Pb<sub>2</sub>Sn<sub>4</sub>ZnCdTe<sub>8</sub> (space group #69) by PBEsol => unit cell volume 1923 Å³, number of formula units Z 4, volume per atom 30.04 Å³
CsCu<sub>2</sub>Br<sub>3</sub> (space group #63) by PBEsol => unit cell volume 696.8 Å³, number of atoms in the cell 24